Computed values

When a selenium-on-antimony substitution in Zr2Pt2GaSb (I-42d) (growth conditions giving the lowest defect formation energy) is calculated with r2SCAN with HSE06 band edges, the formation energy with Fermi level in mid gap is 1.30 eV.
We ran r²SCAN on Ba2Ca(BO3)2 (C2/m) and found that its mean Bader charge (Ba) is 1.61 e, its mean Bader charge (Ca) is 1.60 e, its mean Bader charge (B) is 2.39 e and its mean Bader charge (O) is -1.60 e.
We ran r2SCAN+rVV10 on Al5Nb3O12 (Cmcm) and found that its bulk modulus is 181 GPa.
When Mg5Au3Sn (P6_3/mcm) is calculated with r²SCAN, the electrons per atom (filled shells, Au 5d) is 9.8, the band centre from the Fermi level (filled shells, Au 5d) is -5.08 eV, the electrons per atom (filled shells, Sn 5s) is 1.7, the band centre from the Fermi level (filled shells, Sn 5s) is -7.33 eV, the electrons per atom (filled shells, Sn 5p) is 3.4 and the band centre from the Fermi level (filled shells, Sn 5p) is -3.58 eV.
When ordered In0.25Ga0.25Al0.5P0.5Sb0.25As0.25 (Cm) (-3% (010) biaxial strain, out-of-plane dimension fixed) is calculated with r2SCAN+rVV10, the computed band gap is 0.46 eV.
We ran r2SCAN+rVV10 on Li2TeO3 (C2/c) (at 600 K) and found that its lattice thermal conductivity (b) is 3.9 W/(m K).
We ran r2SCAN+rVV10 on the Ca2SnO4(101)/GdVO4(110) interface and found that its work of separation is 1.21 J/m², its shortest distance across is 2.23 Å and its interface dipole is -1.88 eV.
When K2TlYCl6 (P2_1/c) is calculated with r2SCAN+rVV10, the volume is 30.3 Å³ per atom.
When ordered Ba0.5Sr0.5TiN2 (P4mm) is calculated with r²SCAN, the distance to the next valence band is 0.00 eV.
We ran r2SCAN+U on Li3PuCl7 (Cm) and found that its magnetisation is 0.16 T.
We ran r²SCAN on CaYAg4 (Cmmm) and found that its reflectance (450 nm) is 51 %, its reflectance (550 nm) is 49 %, its reflectance (633 nm) is 45 % and its reflectance (650 nm) is 46 %.
When Cu8Al (I4/mmm) is calculated with r²SCAN, the colour CIELAB (L*) is 87, the colour CIELAB (a*) is 6, the colour CIELAB (b*) is 13 and the colour CIELAB (C*) is 14.
When Ta3Rh (P4/mmm) is calculated with r²SCAN, the absorption of a small sphere in water (400 to 700 nm) is 14 μm²/μm³ and the absorption of a small sphere in water (700 to 1350 nm) is 3.5 μm²/μm³.
When Pt5Be4Zn (P4/mmm) is calculated with r²SCAN, the absorption of a small sphere in water (400 to 700 nm) is 18 μm²/μm³ and the absorption of a small sphere in water (700 to 1350 nm) is 5.4 μm²/μm³.
We ran r2SCAN+rVV10 on the BaZrO3(100)/PtS(001) interface, coincidence cell 2 and found that its work of separation is 0.421 J/m², its shortest distance across is 2.71 Å and its interface dipole is -0.150 eV.
We ran r²SCAN on ordered Sn0.5Ge0.5O2 (I-4m2) ((001) in-plane biaxial strain of +1%) and found that its strain normal to the (001) plane is -1.026 %.